DFT results

* Na₂ZrSe₃ (C2/m): hybrid DFT (HSE06) computed direct gap Eg^dir 2.26 eV